Calculated properties

Compound & Space group & Case & Functional & Remark & Result & experiment \\
\hline
NiYSiH & #129 & - & DFT-r2SCAN & - & net magnetic moment 0.00 μB/atom & - \\
LiI (lithium iodide) & #225 & - & GW (G0W0@PBE) & - & computed band gap 6.04 eV & band gap = 5.9 eV \\
Bi₃ULa₂ & #12 & - & DFT-PBE & - & largest atomic moment 2.52 μB; magnetisation 0.00 T; size of the spin polarisation at Fermi level 0.0 %; lead of parallel spins over the best other order -4 meV per magnetic atom & - \\
IrSrRbH₆ & #216 & - & DFT-r2SCAN & - & computed band gap 3.45 eV & - \\
TiCeBa₂O₆ & #225 & - & DFT-r2SCAN & - & computed band gap 2.47 eV & - \\
Bi₂S₃ (bismuth(III) sulfide) & - & isolated sheet, two layers, parallel, S over Bi & PBE+D3(BJ) & - & binding energy of the two layers 0.312 J/m² & - \\
Sn₄Ca & #87 & - & DFT-r2SCAN & - & formation energy -0.19 eV/atom & - \\
B2 W₀.₅Mo₀.₅ & #221 & - & DFT-PBEsol & doubtful & mean Fermi velocity 5.947 10⁵ m/s & - \\